Simulation summary

crystal	symmetry	system	method	result
GdMgRuB<sub>6</sub>	Pbam	temperature: 300	r2SCAN	four-phonon contribution to the total scattering rate of heat-carrying phonons at 300 K (BTE, r2SCAN) 1.5 %; cutoff MFP giving half of the total lattice thermal conductivity at 300 K by the BTE with the r2SCAN meta-GGA 222.8 nm; relative increase in r²SCAN κ<sub>lat</sub> at T = 300 K on removing phonon-isotope scattering 13.3 %
Nd2BeO4	Pna21	temperature: 300	r2SCAN	four-phonon contribution to the total scattering rate of heat-carrying phonons at 300 K (BTE, r2SCAN) 18.0 %; cutoff MFP giving half of the total lattice thermal conductivity at 300 K by the BTE with the r2SCAN meta-GGA 1.6 nm